Formula  Symmetry  Theory  Adsorption energy of N by a learned potential, on a structure that it relaxed and DFT didn't [eV]  Adsorption energy of O by a learned potential, on a structure that it relaxed and DFT didn't [eV]  Adsorption energy of N less that of O by a learned potential, on a structure that it relaxed and DFT didn't [eV]
(001)-oriented AuPtRh8 surface  P4/mmm  learned potential, on a structure that it relaxed and DFT didn't  -0.36  0.48  -0.84